First-principles data

Compound	Symmetry	Case	Theory	Result
YTiWIr2	I-4m2	-	PET-OMat-S (machine-learned potential)	lowest optical phonon frequency at Γ (imaginary shown as negative) 107.5 1/cm
half-Heusler HfPtGe	-	+2.4% uniaxial strain along [001]	LDA	lowest optical phonon frequency at Γ (imaginary shown as negative) 167.0 1/cm
AgZnInS3	Cm	-	r2SCAN	lowest optical phonon frequency at Γ (imaginary shown as negative) 39.03 1/cm
SnTiO3	P21/m	-	rVV10	lowest optical phonon frequency at Γ (imaginary shown as negative) 49.30 1/cm
Ga2Se5	I4/m	-	PBEsol	lowest optical phonon frequency at Γ (imaginary shown as negative) 75.11 1/cm; κl,avg (300 K) 4.104 W/(m K); lattice thermal conductivity κ⊥ (normal to c) at room temperature 3.385 W/(m K); lattice contribution to the c-axis thermal conductivity at room temperature 5.542 W/(m K); isotopically pure lattice thermal conductivity κ_pure at room temperature, averaged over x, y and z 4.183 W/(m K)
Ca4TeSeF4	Cmmm	+2% biaxial strain in the (001) plane	HSE06	lowest optical phonon frequency at Γ (imaginary shown as negative) 52.21 1/cm
Pd2Cd5Ag	Cmmm	-	LDA	lowest optical phonon frequency at Γ (imaginary shown as negative) 21.91 1/cm
CaLaRu2Sn2	P4mm	+1.5% biaxial strain in the (001) plane	r2SCAN	lowest optical phonon frequency at Γ (imaginary shown as negative) 77.48 1/cm
GeSi5C2	Amm2	at 1.5 GPa	r2SCAN	lowest optical phonon frequency at Γ (imaginary shown as negative) 90.14 1/cm
Na2InGaSe4	I-42m	-	r2SCAN	lowest optical phonon frequency at Γ (imaginary shown as negative) 53.38 1/cm
CuAsS	P-3m1	-	r2SCAN	lowest optical phonon frequency at Γ (imaginary shown as negative) 56.71 1/cm
MnP-type VS	-	-	PBEsol	lowest optical phonon frequency at Γ (imaginary shown as negative) 131.2 1/cm
CuZr2As3	P-4m2	-	PBEsol	lowest optical phonon frequency at Γ (imaginary shown as negative) 69.11 1/cm
Zn4SSe3	P-43m	at 4 GPa	PBEsol	lowest optical phonon frequency at Γ (imaginary shown as negative) 65.91 1/cm; κl,avg (300 K) 17.10 W/(m K); isotopically pure lattice thermal conductivity κ_pure at room temperature, averaged over x, y and z 17.87 W/(m K)
MgNiTh2N4	Pmm2	+1.5% shear strain between [001] and [100]	r2SCAN	lowest optical phonon frequency at Γ (imaginary shown as negative) 59.56 1/cm
K2Te5	C2/m	-	PBEsol	lowest optical phonon frequency at Γ (imaginary shown as negative) 42.54 1/cm
PtAlO2	R-3m	-	PBEsol	lowest optical phonon frequency at Γ (imaginary shown as negative) 175.1 1/cm
TiMo2Si2C5	P3m1	-	r2SCAN	lowest optical phonon frequency at Γ (imaginary shown as negative) 67.11 1/cm
CrTe2	-	nanosheet	LDA	lowest optical phonon frequency at Γ (imaginary shown as negative) 103.3 1/cm
Hf2SnSiO8	Cmm2	-	PET-OMat-S (machine-learned potential)	lowest optical phonon frequency at Γ (imaginary shown as negative) 68.13 1/cm; κl,avg (300 K) 7.607 W/(m K); isotopically pure lattice thermal conductivity κ_pure at room temperature, averaged over x, y and z 7.652 W/(m K)
YSeCl	F-43m	-	vdW-DF-C09	lowest optical phonon frequency at Γ (imaginary shown as negative) 147.9 1/cm
Hg2CaGe	Fm-3m	-	PET-OMAD-S (machine-learned potential)	lowest optical phonon frequency at Γ (imaginary shown as negative) 69.93 1/cm
In3Al3P2Sb4	P3m1	at 6 GPa	r2SCAN	lowest optical phonon frequency at Γ (imaginary shown as negative) 25.31 1/cm
CuGaZn	P4/nmm	-	PET-MAD-S 1.6 (machine-learned potential)	lowest optical phonon frequency at Γ (imaginary shown as negative) 74.37 1/cm
Ir4NiSi2	R-3m	-	r2SCAN	lowest optical phonon frequency at Γ (imaginary shown as negative) 117.7 1/cm
Ba2CdBi2	Cmc21	-	r2SCAN	lowest optical phonon frequency at Γ (imaginary shown as negative) 39.63 1/cm
TiTeSe2S2	P-1	+2.4% biaxial strain in the (100) plane	r2SCAN+D3(BJ)	lowest optical phonon frequency at Γ (imaginary shown as negative) -48.31 1/cm
Ca3Sc4O9	R-3	-	PBEsol	lowest optical phonon frequency at Γ (imaginary shown as negative) -217.8 1/cm; average electronic part of the relative permittivity 4.392; mean long-wavelength refractive index 2.096; extraordinary minus ordinary refractive index 0.053
AgCd2InS4	I-42m	-1.5% biaxial strain in the (001) plane	PET-OMat-S (machine-learned potential)	lowest optical phonon frequency at Γ (imaginary shown as negative) 39.88 1/cm
RuCuAl	P4/nmm	on the lattice of FeCuAl	PBEsol	lowest optical phonon frequency at Γ (imaginary shown as negative) 141.1 1/cm
Sc2ZnIn	P4/mmm	-	SevenNet-l3i5 (machine-learned potential)	lowest optical phonon frequency at Γ (imaginary shown as negative) 83.19 1/cm
Au7Cu	Fmmm	-	EAM (force field)	lowest optical phonon frequency at Γ (imaginary shown as negative) 50.92 1/cm